Q: What does r²SCAN+rVV10 give for C<sub>14</sub>H<sub>18</sub>BrNO<sub>3</sub> (#2)?
A: The abs(C<sub>Q</sub>) for Br is 541 MHz and the highest nuclear quadrupole resonance frequency of bromine is 271 MHz.

Task: estimate the r²SCAN+U result for CaCr2HfO6 (R3).
Answer: abs(C<sub>Q</sub>) for Hf 1908 MHz and highest nuclear quadrupole resonance frequency of hafnium 409 MHz

Q: What does r²SCAN+rVV10 give for HfCs<sub>2</sub>Te<sub>3</sub> (#63)?
A: The abs(C<sub>Q</sub>) for Hf is 680 MHz and the highest nuclear quadrupole resonance frequency of hafnium is 135 MHz.

Q: What does r²SCAN+rVV10 give for C24H24N2O2 (P-1)?
A: The abs(C<sub>Q</sub>) for N is 4.04 MHz and the highest nuclear quadrupole resonance frequency of nitrogen is 3.06 MHz.

Q: What does r2SCAN give for Nb6VCu (I4/mmm)?
A: The abs(C<sub>Q</sub>) for Cu is 5.98 MHz and the highest nuclear quadrupole resonance frequency of copper is 2.99 MHz.

Task: estimate the r2SCAN result for PtPd<sub>4</sub>MgAs (#123).
Answer: abs(C<sub>Q</sub>) for As 18.5 MHz and highest nuclear quadrupole resonance frequency of arsenic 9.24 MHz

Task: estimate the r²SCAN+rVV10 result for In2SbAs (P-4m2).
Answer: abs(C<sub>Q</sub>) for Sb 51.1 MHz, highest nuclear quadrupole resonance frequency of antimony 15.3 MHz, electric field gradient (EFG) V<sub>zz</sub> at arsenic nuclei -2.72 ×10²¹ V/m², EFG asymmetry (As) 0.00, abs(C<sub>Q</sub>) for As 20.4 MHz and highest nuclear quadrupole resonance frequency of arsenic 10.2 MHz

Q: What does r2SCAN give for AlPdGd (#62)?
A: The abs(C<sub>Q</sub>) for Pd is 230 MHz, the highest nuclear quadrupole resonance frequency of palladium is 68.0 MHz, the electric field gradient (EFG) V<sub>zz</sub> at aluminum nuclei is -1.18 ×10²¹ V/m², the EFG asymmetry (Al) is 0.37, the abs(C<sub>Q</sub>) for Al is 4.17 MHz and the highest nuclear quadrupole resonance frequency of aluminum is 1.22 MHz.

Task: estimate the r²SCAN+rVV10 result for anti-Ruddlesden–Popper Ba<sub>4</sub>As<sub>2</sub>O.
Answer: abs(C<sub>Q</sub>) for O 3.28 MHz and highest nuclear quadrupole resonance frequency of oxygen 0.983 MHz

Task: estimate the r2SCAN result for ScCoIr2Ga4 (R-3m).
Answer: abs(C<sub>Q</sub>) for Co 6.60 MHz and highest nuclear quadrupole resonance frequency of cobalt 1.40 MHz

Q: What does r2SCAN give for BiSrO<sub>2</sub>I (#63)?
A: The abs(C<sub>Q</sub>) for Bi is 311 MHz, the highest nuclear quadrupole resonance frequency of bismuth is 51.2 MHz, the electric field gradient (EFG) V<sub>zz</sub> at oxygen nuclei is 5.31 ×10²¹ V/m², the EFG asymmetry (O) is 0.85, the abs(C<sub>Q</sub>) for O is 3.29 MHz and the highest nuclear quadrupole resonance frequency of oxygen is 0.892 MHz.

Task: estimate the r2SCAN result for InZn<sub>4</sub>Ag<sub>3</sub>La<sub>2</sub> (#115).
Answer: abs(C<sub>Q</sub>) for In 169 MHz and highest nuclear quadrupole resonance frequency of indium 28.2 MHz

Task: estimate the r2SCAN result for NiCoP<sub>6</sub> (#12).
Answer: abs(C<sub>Q</sub>) for Ni 9.14 MHz and highest nuclear quadrupole resonance frequency of nickel 4.60 MHz

Q: What does r2SCAN give for ThCrS<sub>3</sub> (#62)?
A: The abs(C<sub>Q</sub>) for Th is 1656 MHz and the highest nuclear quadrupole resonance frequency of thorium is 474 MHz.

Task: estimate the r2SCAN result for AlLi<sub>3</sub>GeO<sub>5</sub> (#33).
Answer: abs(C<sub>Q</sub>) for Ge 45.5 MHz and highest nuclear quadrupole resonance frequency of germanium 7.16 MHz

Task: estimate the r2SCAN result for Al<sub>4</sub>Ga<sub>3</sub>ZnSr<sub>2</sub> (#115).
Answer: abs(C<sub>Q</sub>) for Zn 15.6 MHz and highest nuclear quadrupole resonance frequency of zinc 4.69 MHz

Q: What does r2SCAN give for MoNiPt (Imm2)?
A: The abs(C<sub>Q</sub>) for Ni is 10.1 MHz and the highest nuclear quadrupole resonance frequency of nickel is 5.49 MHz.

Task: estimate the r2SCAN result for Zn<sub>4</sub>Au<sub>3</sub>PdCa<sub>2</sub> (#115).
Answer: abs(C<sub>Q</sub>) for Pd 64.4 MHz and highest nuclear quadrupole resonance frequency of palladium 19.3 MHz

Task: estimate the r2SCAN result for ZnSc<sub>2</sub>N (#63).
Answer: abs(C<sub>Q</sub>) for N 0.218 MHz and highest nuclear quadrupole resonance frequency of nitrogen 0.178 MHz

Task: estimate the r2SCAN result for AuSrLiS<sub>2</sub> (#13).
Answer: abs(C<sub>Q</sub>) for Sr 20.5 MHz, highest nuclear quadrupole resonance frequency of strontium 3.37 MHz, electric field gradient (EFG) V<sub>zz</sub> at sulfur nuclei 9.68 ×10²¹ V/m², EFG asymmetry (S) 0.09, abs(C<sub>Q</sub>) for S 16.2 MHz and highest nuclear quadrupole resonance frequency of sulfur 8.14 MHz

Q: What does r²SCAN+rVV10 give for ZrNaCsSe<sub>3</sub> (#63)?
A: The abs(C<sub>Q</sub>) for Na is 0.596 MHz, the highest nuclear quadrupole resonance frequency of sodium is 0.309 MHz, the electric field gradient (EFG) V<sub>zz</sub> at zirconium nuclei is 3.80 ×10²¹ V/m², the EFG asymmetry (Zr) is 0.36, the abs(C<sub>Q</sub>) for Zr is 16.2 MHz and the highest nuclear quadrupole resonance frequency of zirconium is 4.74 MHz.

Q: What does r²SCAN+rVV10 give for C<sub>4</sub>H<sub>14</sub>Al<sub>2</sub>N<sub>2</sub>O<sub>10</sub>P<sub>2</sub> (#14)?
A: The abs(C<sub>Q</sub>) for Al is 5.41 MHz, the highest nuclear quadrupole resonance frequency of aluminum is 1.58 MHz, the electric field gradient (EFG) V<sub>zz</sub> at phosphorus nuclei is -1.98 ×10²¹ V/m² and the EFG asymmetry (P) is 0.48.

Task: estimate the r2SCAN result for TiNi<sub>2</sub>Si (#194).
Answer: abs(C<sub>Q</sub>) for Ti 19.4 MHz, highest nuclear quadrupole resonance frequency of titanium 4.16 MHz, electric field gradient (EFG) V<sub>zz</sub> at silicon nuclei 5.25 ×10²¹ V/m² and EFG asymmetry (Si) 0.00

Task: estimate the r2SCAN result for ZnRh<sub>4</sub>La<sub>2</sub>As<sub>3</sub> (#115).
Answer: abs(C<sub>Q</sub>) for Zn 4.52 MHz and highest nuclear quadrupole resonance frequency of zinc 1.36 MHz